Task: estimate the r²SCAN+rVV10 result for tetragonal TlBiSe4 in P4/nbm.
Answer: conventional cell volume (12 atoms) 329.9 Å³

Task: estimate the PET-OMat-S (machine-learned potential) result for CrPt4AuP in P4/mmm.
Answer: unit cell volume (7 atoms) 110.1 Å³

Task: estimate the GFN1-xTB (tight binding) result for trigonal WMo2S2Se4 in P3m1 (remark: doubtful: it relaxed to a cell whose proportions differ from the given one's by over 8%).
Answer: unit-cell volume 172.4 Å³ and number of atoms in the cell 9

Task: estimate the r²SCAN result for tetragonal Pb3SnS4 in P4/mmm.
Answer: unit cell volume 209.3 Å³ and number of formula units Z 1

Q: What does r²SCAN give for cubic CaRhSi in P213?
A: The cell volume is 250.2 Å³ and the number of formula units Z is 4.

Q: What does PBE give for YCu4Al8 in I4/mmm?
A: The unit cell volume is 401.6 Å³, the number of formula units Z is 2 and the volume per atom is 15.45 Å³.

Q: What does r²SCAN+D3(BJ) give for cubic Sn in Pm-3m?
A: The volume of the conventional unit cell (1 atom) is 28.01 Å³.

Task: estimate the PET-OMat-S (machine-learned potential) result for Sr2Pd3Sb4 in P-4m2.
Answer: unit cell volume (9 atoms) 235.3 Å³ and volume per atom 26.14 Å³

Q: What does PBEsol give for VAu2 in Immm (remark: not the ground state)?
A: The volume of the conventional unit cell (Z = 2) is 95.43 Å³.

Q: What does LDA give for monoclinic In2Al5Ga3Sb10 in Pm?
A: The unit-cell volume is 584.4 Å³ and the number of atoms in the cell is 20.

Task: estimate the r²SCAN result for Y2Ir5Ga4 in Fmmm.
Answer: cell volume V (Z = 4) 791.1 Å³

Q: What does rSCAN give for tetragonal Pb4MoWCr2O12 in I4/mmm (remark: not the ground state; doubtful)?
A: The unit cell volume is 493.1 Å³ and the number of atoms in the cell is 40.

Task: estimate the CHGNet 0.3.0 (machine-learned potential) result for B2 HfRu in Pm-3m.
Answer: conventional cell volume (Z = 1) 34.23 Å³

Task: estimate the r²SCAN result for orthorhombic Sc3AsSe2 in Immm.
Answer: unit cell volume 245.5 Å³, number of atoms in the cell 12 and volume per atom 20.46 Å³

Q: What does PET-OMAD-S (machine-learned potential) give for orthorhombic BiSbTe3 in Immm?
A: The unit cell volume is 633.1 Å³ and the number of atoms in the cell is 20.

Task: estimate the r²SCAN+rVV10 result for Cs9PTe3 in Pm-3m.
Answer: volume of the conventional unit cell 667.8 Å³, number of formula units Z 1 and volume per atom 51.37 Å³